PBEsol run on Fe14CoNi [I4/mmm], +2% biaxial strain in the (001) plane finished: density of states within about 0.4 eV of the Fermi energy = 0.928 states/eV per atom, spin polarization around the Fermi energy = 3.38 %, largest local spin magnetic moment μ_spin = 2.459 Bohr magnetons, mean in-plane normal stress in the tension-positive convention = 5.139 GPa
r2SCAN run on Ba4Sc3O10 [I4/mmm] finished: modulus of rigidity (G) = 47.2 GPa, Young's modulus of elasticity = 124 GPa, Poisson's ratio σ = 0.31, theoretical density = 5.35 g/cc, bulk modulus = 111 GPa, universal anisotropy index A^U = 0.54